Computed values

1. CoRu3As8 (space group No. 10): DFT (r2SCAN) K/G 1.37, vl 6.19 km s⁻¹, shear wave velocity 3.76 km s⁻¹, mean sound speed 4.16 km s⁻¹, θD 486 K, minimum lattice thermal conductivity 1.2 W/(m·K)